Simulation summary

| Formula | Symmetry | Functional | Remark | Total spin moment per formula unit [μB] |
|---|---|---|---|---|
| NpAsS | P4/nmm | OFR2 | another spin order may be lower | 3.67 |
| AgCrTe2 | P-3m1 | rSCAN | another spin order may be lower | 3.06 |
| orthorhombic thallium neptunium fluoride (Tl2NpF6) | Cmcm | r²SCAN | - | 0.00 |
| hexagonal U5Si3C | P63/mcm | r²SCAN | - | 1.33 |